Simulation summary

Sc4Ni2IrCu (R-3m) by r²SCAN -> unscreened Drude plasma energy 4.78 eV, lowest plasmon frequency 13.29 eV, plasmonic figure of merit −ε′/ε″ at 633 nm 0.30, solar absorptance of an opaque sample 42 %, VLT (10 nm film) 45 %, width of the energy range where the principal components of Re ε differ in sign 0.00 eV
Zr2AgGa3 (Cm) by r²SCAN -> unscreened Drude plasma energy 3.14 eV, smallest eigenvalue of the unscreened plasma frequency tensor 2.59 eV, lowest plasmon frequency 15.05 eV, solar absorptance of an opaque sample 47 %, VLT (10 nm film) 23 %, width of the energy range where the principal components of Re ε differ in sign 0.00 eV
PtPdRhNb (I-4m2) by r²SCAN -> unscreened Drude plasma energy 4.72 eV, smallest eigenvalue of the unscreened plasma frequency tensor 4.66 eV, lowest plasmon frequency 23.35 eV, solar absorptance of an opaque sample 40 %, VLT (10 nm film) 14 %, width of the energy range where the principal components of Re ε differ in sign 0.00 eV
W3Mo5 (Pmm2) by r²SCAN -> unscreened Drude plasma energy 7.75 eV, smallest eigenvalue of the unscreened plasma frequency tensor 7.69 eV, lowest plasmon frequency 10.96 eV, solar absorptance of an opaque sample 35 %, VLT (10 nm film) 15 %, width of the energy range where the principal components of Re ε differ in sign 0.00 eV
Ag₄Ca₃Sr (Pmm2) by r²SCAN -> unscreened Drude plasma energy 4.29 eV, smallest eigenvalue of the unscreened plasma frequency tensor 3.74 eV, lowest plasmon frequency 8.21 eV, plasmonic figure of merit −ε′/ε″ at 633 nm 1.1, solar absorptance of an opaque sample 30 %, VLT (10 nm film) 44 %
WPt8Zn2 (C2/m) by r²SCAN -> unscreened Drude plasma energy 2.78 eV, smallest eigenvalue of the unscreened plasma frequency tensor 2.38 eV, solar absorptance of an opaque sample 35 %, VLT (10 nm film) 11 %, width of the energy range where the principal components of Re ε differ in sign 0.00 eV, mean imaginary part of the interband dielectric function from 800 to 2500 nm 52
Ga₃RuDy (Pm-3m) by r²SCAN -> unscreened Drude plasma energy 3.52 eV, lowest plasmon frequency 16.10 eV, solar absorptance of an opaque sample 46 %, VLT (10 nm film) 20 %, mean imaginary part of the interband dielectric function from 800 to 2500 nm 23
Au6Al2Sn (C2/m) by r²SCAN -> unscreened Drude plasma energy 6.51 eV, smallest eigenvalue of the unscreened plasma frequency tensor 5.12 eV, plasmonic figure of merit −ε′/ε″ at 633 nm 1.1, solar absorptance of an opaque sample 24 %, VLT (10 nm film) 24 %, width of the energy range where the principal components of Re ε differ in sign 0.00 eV
Al₃In₃Y₂ (Pmmm) by r²SCAN -> unscreened Drude plasma energy 5.81 eV, smallest eigenvalue of the unscreened plasma frequency tensor 5.67 eV, lowest plasmon frequency 13.24 eV, plasmonic figure of merit −ε′/ε″ at 633 nm 0.17, solar absorptance of an opaque sample 34 %, VLT (10 nm film) 11 %
Rh₂MgSi (Fm-3m) by r²SCAN -> unscreened Drude plasma energy 4.67 eV, lowest plasmon frequency 19.63 eV, solar absorptance of an opaque sample 49 %, VLT (10 nm film) 31 %, mean imaginary part of the interband dielectric function from 800 to 2500 nm 20
Ga₄Pt₃ (C2/m) by r²SCAN -> unscreened Drude plasma energy 4.95 eV, smallest eigenvalue of the unscreened plasma frequency tensor 3.82 eV, lowest plasmon frequency 13.04 eV, plasmonic figure of merit −ε′/ε″ at 633 nm 0.03, solar absorptance of an opaque sample 39 %, VLT (10 nm film) 25 %
SnTl₃Li₄ (I4/mmm) by r²SCAN -> unscreened Drude plasma energy 6.87 eV, smallest eigenvalue of the unscreened plasma frequency tensor 6.06 eV, lowest plasmon frequency 10.77 eV, plasmonic figure of merit −ε′/ε″ at 633 nm 3.9, solar absorptance of an opaque sample 10 %, VLT (10 nm film) 34 %
SnZrS₂ (R-3m) by r²SCAN -> unscreened Drude plasma energy 5.05 eV, smallest eigenvalue of the unscreened plasma frequency tensor 3.49 eV, lowest plasmon frequency 8.36 eV, plasmonic figure of merit −ε′/ε″ at 633 nm 0.27, solar absorptance of an opaque sample 47 %
PtPdRh₂ (P4mm) by r²SCAN -> unscreened Drude plasma energy 6.72 eV, smallest eigenvalue of the unscreened plasma frequency tensor 6.06 eV, lowest plasmon frequency 8.39 eV, plasmonic figure of merit −ε′/ε″ at 633 nm 1.1, solar absorptance of an opaque sample 18 %, VLT (10 nm film) 13 %
Ga₂IrRhBa (P4/nmm) by r²SCAN -> unscreened Drude plasma energy 3.49 eV, smallest eigenvalue of the unscreened plasma frequency tensor 2.64 eV, lowest plasmon frequency 11.77 eV, plasmonic figure of merit −ε′/ε″ at 633 nm 0.03, solar absorptance of an opaque sample 42 %, VLT (10 nm film) 22 %
AlZn₂Pd₃Zr₃ (Amm2) by r²SCAN -> unscreened Drude plasma energy 3.34 eV, smallest eigenvalue of the unscreened plasma frequency tensor 2.06 eV, lowest plasmon frequency 13.96 eV, plasmonic figure of merit −ε′/ε″ at 633 nm 0.09, solar absorptance of an opaque sample 42 %, VLT (10 nm film) 20 %
BiInAg (F-43m) by r2SCAN+rVV10 -> unscreened Drude plasma energy 7.31 eV, lowest plasmon frequency 11.41 eV, plasmonic figure of merit −ε′/ε″ at 633 nm 1.4, solar absorptance of an opaque sample 24 %, VLT (10 nm film) 28 %, mean imaginary part of the interband dielectric function from 800 to 2500 nm 32
Sn₂PtPd₉ (P4/mmm) by r²SCAN -> unscreened Drude plasma energy 3.30 eV, smallest eigenvalue of the unscreened plasma frequency tensor 2.90 eV, plasmonic figure of merit −ε′/ε″ at 633 nm 0.41, solar absorptance of an opaque sample 34 %, VLT (10 nm film) 22 %, width of the energy range where the principal components of Re ε differ in sign 0.00 eV
Ba₂Ag₄GeBi₃ (P-4m2) by r2SCAN+rVV10 -> unscreened Drude plasma energy 3.55 eV, smallest eigenvalue of the unscreened plasma frequency tensor 2.29 eV, lowest plasmon frequency 10.87 eV, solar absorptance of an opaque sample 48 %, VLT (10 nm film) 34 %, width of the energy range where the principal components of Re ε differ in sign 0.01 eV
BaSc2Sb2 (I4/mmm) by r2SCAN+rVV10 -> unscreened Drude plasma energy 2.44 eV, smallest eigenvalue of the unscreened plasma frequency tensor 2.25 eV, lowest plasmon frequency 12.60 eV, solar absorptance of an opaque sample 66 %, VLT (10 nm film) 42 %, width of the energy range where the principal components of Re ε differ in sign 0.00 eV
In₉Zn₂Sr₃ (Immm) by r²SCAN -> unscreened Drude plasma energy 4.08 eV, smallest eigenvalue of the unscreened plasma frequency tensor 3.87 eV, lowest plasmon frequency 11.05 eV, plasmonic figure of merit −ε′/ε″ at 633 nm 0.38, solar absorptance of an opaque sample 32 %, VLT (10 nm film) 17 %
Al₂RhCo (P4/mmm) by r²SCAN -> unscreened Drude plasma energy 4.01 eV, smallest eigenvalue of the unscreened plasma frequency tensor 3.38 eV, lowest plasmon frequency 20.31 eV, solar absorptance of an opaque sample 46 %, VLT (10 nm film) 32 %, width of the energy range where the principal components of Re ε differ in sign 0.00 eV
KHg2-type Al₂Sr by r²SCAN -> unscreened Drude plasma energy 2.42 eV, smallest eigenvalue of the unscreened plasma frequency tensor 1.86 eV, lowest plasmon frequency 12.22 eV, solar absorptance of an opaque sample 43 %, VLT (10 nm film) 14 %, width of the energy range where the principal components of Re ε differ in sign 0.00 eV
Pd₃BaP₂ (C2/m) by r²SCAN -> unscreened Drude plasma energy 2.99 eV, smallest eigenvalue of the unscreened plasma frequency tensor 2.25 eV, lowest plasmon frequency 12.94 eV, plasmonic figure of merit −ε′/ε″ at 633 nm 0.24, solar absorptance of an opaque sample 45 %, VLT (10 nm film) 42 %
Al₂Pd₃NiZr₂ (P3m1) by r²SCAN -> unscreened Drude plasma energy 4.37 eV, smallest eigenvalue of the unscreened plasma frequency tensor 3.43 eV, lowest plasmon frequency 13.93 eV, solar absorptance of an opaque sample 48 %, VLT (10 nm film) 26 %, width of the energy range where the principal components of Re ε differ in sign 0.00 eV
ZnPtRhV (P4mm) by r²SCAN -> unscreened Drude plasma energy 4.16 eV, smallest eigenvalue of the unscreened plasma frequency tensor 3.36 eV, lowest plasmon frequency 12.48 eV, plasmonic figure of merit −ε′/ε″ at 633 nm 0.11, solar absorptance of an opaque sample 37 %, VLT (10 nm film) 16 %
Sc4ZnSnN2 (P-6m2) by r²SCAN -> unscreened Drude plasma energy 3.38 eV, smallest eigenvalue of the unscreened plasma frequency tensor 1.40 eV, lowest plasmon frequency 13.27 eV, plasmonic figure of merit −ε′/ε″ at 633 nm 0.12, solar absorptance of an opaque sample 46 %, VLT (10 nm film) 41 %
Zr2NbIr9 (P4/mmm) by r²SCAN -> unscreened Drude plasma energy 5.61 eV, smallest eigenvalue of the unscreened plasma frequency tensor 5.39 eV, lowest plasmon frequency 13.64 eV, solar absorptance of an opaque sample 40 %, VLT (10 nm film) 15 %, width of the energy range where the principal components of Re ε differ in sign 0.00 eV
Ti₃HfSb₂As₂ (P3m1) by r²SCAN -> unscreened Drude plasma energy 2.20 eV, smallest eigenvalue of the unscreened plasma frequency tensor 1.88 eV, lowest plasmon frequency 19.01 eV, solar absorptance of an opaque sample 48 %, VLT (10 nm film) 27 %, width of the energy range where the principal components of Re ε differ in sign 0.00 eV
Ag₂Pt₂La₃Ge₄ (Immm) by r²SCAN -> unscreened Drude plasma energy 3.66 eV, smallest eigenvalue of the unscreened plasma frequency tensor 3.01 eV, lowest plasmon frequency 13.68 eV, solar absorptance of an opaque sample 49 %, VLT (10 nm film) 36 %, width of the energy range where the principal components of Re ε differ in sign 0.00 eV
Ti₄CN (P2₁/c) by r²SCAN -> unscreened Drude plasma energy 3.49 eV, smallest eigenvalue of the unscreened plasma frequency tensor 3.31 eV, lowest plasmon frequency 15.32 eV, solar absorptance of an opaque sample 50 %, VLT (10 nm film) 27 %, width of the energy range where the principal components of Re ε differ in sign 0.00 eV
TaAu4 (I4/mmm) by r²SCAN -> unscreened Drude plasma energy 6.49 eV, smallest eigenvalue of the unscreened plasma frequency tensor 5.50 eV, lowest plasmon frequency 11.56 eV, plasmonic figure of merit −ε′/ε″ at 633 nm 0.82, solar absorptance of an opaque sample 34 %, VLT (10 nm film) 34 %